First-principles data

formula & symmetry & theory & result \\
\hline
tetragonal Al2 Mn1 W1 & P4mm & r2SCAN & energy above hull (E$_{hull}$) 142 meV/atom; cohesion energy 4.69 eV atom⁻¹; density of states at the Fermi level 0.25 per eV per atom; γ$_{band}$ 2.36 mJ/(mol K²); volumetric mass density 8.94 g/cm3; ΔE$_{f}$ with SOC -0.083 eV atom⁻¹ \\
tetragonal Ge2 Pt1 Y2 & P4/mbm & r2SCAN & energy above hull (E$_{hull}$) 88 meV/atom; cohesion energy 5.38 eV atom⁻¹; density of states at the Fermi level 0.42 per eV per atom; γ$_{band}$ 4.90 mJ/(mol K²); volumetric mass density 8.53 g/cm3; ΔE$_{f}$ with SOC -1.038 eV atom⁻¹ \\
Ca6Mg2In & P-3m1 & r2SCAN & energy above hull (E$_{hull}$) 72 meV/atom; cohesion energy 2.18 eV atom⁻¹; density of states at the Fermi level 0.94 per eV per atom; γ$_{band}$ 20.07 mJ/(mol K²); volumetric mass density 2.19 g/cm3 \\
tetragonal Sc5 Ti1 Zn4 & P4/mmm & r2SCAN & energy above hull (E$_{hull}$) 32 meV/atom; cohesion energy 3.37 eV atom⁻¹; density of states at the Fermi level 0.69 per eV per atom; γ$_{band}$ 16.3 mJ/(mol K²); volumetric mass density 4.65 g/cm3 \\
VCo2Pt8 & C2/m & r2SCAN & energy above hull (E$_{hull}$) 45 meV/atom; cohesion energy 5.66 eV atom⁻¹; density of states at the Fermi level 0.91 per eV per atom; γ$_{band}$ 23.5 mJ/(mol K²); volumetric mass density 18.06 g/cm3; ΔE$_{f}$ with SOC -0.235 eV atom⁻¹ \\
cubic In1 Pt1 Rh1 Y1 & F$\bar{4}$3m & r2SCAN & energy above hull (E$_{hull}$) 87 meV/atom; cohesion energy 5.27 eV atom⁻¹; density of states at the Fermi level 0.67 per eV per atom; γ$_{band}$ 6.32 mJ/(mol K²); volumetric mass density 11.17 g/cm3; ΔE$_{f}$ with SOC -0.846 eV atom⁻¹ \\
Sc5Ni2Pd & I4/mcm & r2SCAN & energy above hull (E$_{hull}$) 24 meV/atom; cohesion energy 4.66 eV atom⁻¹; density of states at the Fermi level 0.87 per eV per atom; γ$_{band}$ 16.32 mJ/(mol K²); volumetric mass density 4.97 g/cm3 \\
YbHfP2 & R-3m & r2SCAN & energy above hull (E$_{hull}$) 0.0 meV/atom; cohesion energy 5.39 eV atom⁻¹; density of states at the Fermi level 0.39 per eV per atom; γ$_{band}$ 3.68 mJ/(mol K²); volumetric mass density 8.67 g/cm3; ΔE$_{f}$ with SOC -1.610 eV atom⁻¹ \\
cubic Au2 La1 Sn1 & Fm$\bar{3}$m & r2SCAN & energy above hull (E$_{hull}$) 42 meV/atom; cohesion energy 4.25 eV atom⁻¹; density of states at the Fermi level 0.38 per eV per atom; γ$_{band}$ 3.60 mJ/(mol K²); volumetric mass density 11.48 g/cm3; ΔE$_{f}$ with SOC -0.730 eV atom⁻¹ \\
trigonal Cr1 O8 P2 Rb1 & P$\bar{3}$ & r²SCAN+U & energy above hull (E$_{hull}$) 112 meV/atom; density of states at the Fermi level 0.24 per eV per atom; γ$_{band}$ 6.7 mJ/(mol K²); volumetric mass density 3.20 g/cm3 \\
Y2NiZn & P21/m & r2SCAN & energy above hull (E$_{hull}$) 28 meV/atom; cohesion energy 3.94 eV atom⁻¹; density of states at the Fermi level 0.84 per eV per atom; γ$_{band}$ 7.88 mJ/(mol K²); volumetric mass density 5.81 g/cm3 \\
Pd7Cu4In & P-1 & r2SCAN & energy above hull (E$_{hull}$) 49 meV/atom; cohesion energy 4.09 eV atom⁻¹; density of states at the Fermi level 0.38 per eV per atom; γ$_{band}$ 10.8 mJ/(mol K²); volumetric mass density 10.8 g/cm3 \\
orthorhombic In2 Pd2 Sn1 & Pmmn & r2SCAN & energy above hull (E$_{hull}$) 50 meV/atom; cohesion energy 3.71 eV atom⁻¹; density of states at the Fermi level 0.28 per eV per atom; γ$_{band}$ 3.30 mJ/(mol K²); volumetric mass density 9.16 g/cm3; ΔE$_{f}$ with SOC -0.456 eV atom⁻¹ \\
Ag5Zn2Ga4 & C2/m & r2SCAN & energy above hull (E$_{hull}$) 54 meV/atom; cohesion energy 2.58 eV atom⁻¹; density of states at the Fermi level 0.25 per eV per atom; γ$_{band}$ 6.6 mJ/(mol K²); volumetric mass density 8.53 g/cm3 \\
tetragonal Ca1 Ga4 & I4/mmm & r2SCAN & energy above hull (E$_{hull}$) 0.0 meV/atom; cohesion energy 3.11 eV atom⁻¹; density of states at the Fermi level 0.15 per eV per atom; γ$_{band}$ 1.75 mJ/(mol K²); volumetric mass density 5.34 g/cm3 \\
orthorhombic Ag1 Mg1 Sn1 Zr1 & Pmmm & r2SCAN & energy above hull (E$_{hull}$) 88 meV/atom; cohesion energy 3.70 eV atom⁻¹; density of states at the Fermi level 0.37 per eV per atom; γ$_{band}$ 3.52 mJ/(mol K²); volumetric mass density 6.94 g/cm3; ΔE$_{f}$ with SOC -0.316 eV atom⁻¹ \\
orthorhombic Co1 Sn2 Y3 & Pnma & r2SCAN & energy above hull (E$_{hull}$) 71 meV/atom; cohesion energy 4.59 eV atom⁻¹; density of states at the Fermi level 0.53 per eV per atom; γ$_{band}$ 7.50 mJ/(mol K²); volumetric mass density 6.11 g/cm3; ΔE$_{f}$ with SOC -0.661 eV atom⁻¹ \\
tetragonal C1 Co1 La2 Zn1 & P4/mmm & r2SCAN & energy above hull (E$_{hull}$) 19 meV/atom; cohesion energy 4.58 eV atom⁻¹; density of states at the Fermi level 0.62 per eV per atom; γ$_{band}$ 7.25 mJ/(mol K²); volumetric mass density 6.49 g/cm3 \\
LaMnSi2 & Cmcm & r2SCAN & energy above hull (E$_{hull}$) 0.0 meV/atom; cohesion energy 4.78 eV atom⁻¹; density of states at the Fermi level 0.38 per eV per atom; γ$_{band}$ 3.56 mJ/(mol K²); volumetric mass density 5.29 g/cm3 \\
NaCuPuTeSe2 & P21/m & r²SCAN+rVV10 & energy above hull (E$_{hull}$) 50 meV/atom; cohesion energy 3.96 eV atom⁻¹; density of states at the Fermi level 0.44 per eV per atom; γ$_{band}$ 6.30 mJ/(mol K²); volumetric mass density 6.62 g/cm3; ΔE$_{f}$ with SOC -1.154 eV atom⁻¹ \\
tetragonal In1 Ir1 Mg1 & P4$_{2}$/mmc & r2SCAN & energy above hull (E$_{hull}$) 0.0 meV/atom; cohesion energy 4.16 eV atom⁻¹; density of states at the Fermi level 0.30 per eV per atom; γ$_{band}$ 2.16 mJ/(mol K²); volumetric mass density 8.99 g/cm3; ΔE$_{f}$ with SOC -0.396 eV atom⁻¹ \\
tetragonal Au2 Ga1 Pd5 & I4/mmm & r2SCAN & energy above hull (E$_{hull}$) 16 meV/atom; cohesion energy 4.07 eV atom⁻¹; density of states at the Fermi level 0.75 per eV per atom; γ$_{band}$ 14.08 mJ/(mol K²); volumetric mass density 13.42 g/cm3; ΔE$_{f}$ with SOC -0.295 eV atom⁻¹ \\
Sc2HfGa & P4/mmm & r2SCAN & energy above hull (E$_{hull}$) 96 meV/atom; cohesion energy 4.63 eV atom⁻¹; density of states at the Fermi level 0.86 per eV per atom; γ$_{band}$ 8.16 mJ/(mol K²); volumetric mass density 6.69 g/cm3; ΔE$_{f}$ with SOC -0.314 eV atom⁻¹ \\
Zr6FeZn2 & P-62m & r2SCAN & energy above hull (E$_{hull}$) 52 meV/atom; cohesion energy 4.76 eV atom⁻¹; density of states at the Fermi level 1.08 per eV per atom; γ$_{band}$ 22.95 mJ/(mol K²); volumetric mass density 6.86 g/cm3 \\